Q: What does PBEsol+DMFT give for Mn3V2Ti (space group P4/mmm) (keeping the TiNb2Mn3 lattice)?
A: The electronic specific heat coefficient is 18.744 mJ/(mol K²).

Task: estimate the PBEsol+DMFT result for GaZn2Co6V3 (space group Immm).
Answer: electronic specific heat coefficient 68.02 mJ/(mol K²)

Task: estimate the PBEsol+DMFT result for ZnPtRhTa (space group I-4m2).
Answer: electronic specific heat coefficient 3.188 mJ/(mol K²)

Task: estimate the PBEsol+DMFT result for NiZn2Al (space group P63/mmc).
Answer: electronic specific heat coefficient 2.412 mJ/(mol K²)

Task: estimate the PBEsol+DMFT result for CoNiCu3 (space group Imm2) (at 5 GPa).
Answer: electronic specific heat coefficient 47.910 mJ/(mol K²)

Q: What does PBEsol+DMFT give for CoGe2 (space group Pnnm)?
A: The electronic specific heat coefficient is 4.878 mJ/(mol K²).

Q: What does PBEsol+DMFT give for Al6Co5Pt (space group Cmmm)?
A: The electronic specific heat coefficient is 38.11 mJ/(mol K²).

Q: What does PBEsol+DMFT give for WV2C2 (space group R3m)?
A: The electronic specific heat coefficient is 9.370 mJ/(mol K²).

Q: What does PBEsol+DMFT give for corundum V2O3 (space group R-3c) (-1% biaxial strain in the (10-10) plane)?
A: The electronic specific heat coefficient is 39.055 mJ/(mol K²).

Task: estimate the PBEsol+DMFT result for HfNb2TaN4 (space group Pmm2).
Answer: electronic specific heat coefficient 8.344 mJ/(mol K²)

Q: What does PBEsol+DMFT give for SnFeRuZr (space group F-43m)?
A: The electronic specific heat coefficient is 1.148 mJ/(mol K²).

Q: What does PBEsol+DMFT give for Al12Co (space group Im-3)?
A: The electronic specific heat coefficient is 14.43 mJ/(mol K²).

Task: estimate the PBEsol+DMFT result for a (100) slab of Pd5Se (space group C2/m) (thickness t = 7.7 Å).
Answer: electronic specific heat coefficient 16.038 mJ/(mol K²)

Task: estimate the PBEsol+DMFT result for AuZnRhSc (space group Pmmm).
Answer: electronic specific heat coefficient 4.832 mJ/(mol K²)

Task: estimate the PBEsol+DMFT result for Ir8Mn (space group I4/mmm).
Answer: electronic specific heat coefficient 33.606 mJ/(mol K²)

Task: estimate the PBEsol+DMFT result for Au4TiSc3 (space group P4/mmm).
Answer: electronic specific heat coefficient 26.680 mJ/(mol K²)

Task: estimate the PBEsol+DMFT result for Ti2Cu3Ga (space group R-3m) (on the lattice of Sc2Cu3Ga).
Answer: electronic specific heat coefficient 73.86 mJ/(mol K²)

Q: What does PBEsol+DMFT give for AlCo2Nb (space group Fm-3m) (keeping the NbIr2Al lattice)?
A: The electronic specific heat coefficient is 43.76 mJ/(mol K²).

Task: estimate the PBEsol+DMFT result for Ga5RuY (space group P4/mmm).
Answer: electronic specific heat coefficient 5.621 mJ/(mol K²)

Task: estimate the PBEsol+DMFT result for Mg6Mo (space group Fm-3m).
Answer: electronic specific heat coefficient 18.109 mJ/(mol K²)

Q: What does PBEsol+DMFT give for TiTaCr (space group Imma)?
A: The electronic specific heat coefficient is 7.770 mJ/(mol K²).

Q: What does PBEsol+DMFT give for In2TaTi3C2 (space group P3m1)?
A: The electronic specific heat coefficient is 5.752 mJ/(mol K²).

Task: estimate the PBEsol+DMFT result for CrNbN (space group P4/nmm).
Answer: electronic specific heat coefficient 3.021 mJ/(mol K²)

Q: What does PBEsol+DMFT give for ordered Zr0.5Ti0.5As (space group R3m)?
A: The electronic specific heat coefficient is 1.496 mJ/(mol K²).

Task: estimate the PBEsol+DMFT result for HfZr2Ni4Ge4 (space group Immm) (-0.5% uniaxial strain along [100]).
Answer: electronic specific heat coefficient 11.70 mJ/(mol K²)

Task: estimate the PBEsol+DMFT result for Ti4O (space group Pm-3m).
Answer: electronic specific heat coefficient 11.245 mJ/(mol K²)

Q: What does PBEsol+DMFT give for GaRhIrSc (space group I-4m2)?
A: The electronic specific heat coefficient is 1.256 mJ/(mol K²).

Task: estimate the PBEsol+DMFT result for AlFeMn (space group P4/nmm).
Answer: electronic specific heat coefficient 26.715 mJ/(mol K²)

Task: estimate the PBEsol+DMFT result for RuSc6S2 (space group P-62m).
Answer: electronic specific heat coefficient 16.812 mJ/(mol K²)

Q: What does PBEsol+DMFT give for TiY3N4 (space group Cmmm) (keeping the Y3ZrN4 lattice)?
A: The electronic specific heat coefficient is 4.512 mJ/(mol K²).

Q: What does PBEsol+DMFT give for YNiHgGe2 (space group I-4m2)?
A: The electronic specific heat coefficient is 3.500 mJ/(mol K²).

Task: estimate the PBEsol+DMFT result for Bi2FeLa6 (space group P-62m).
Answer: electronic specific heat coefficient 44.514 mJ/(mol K²)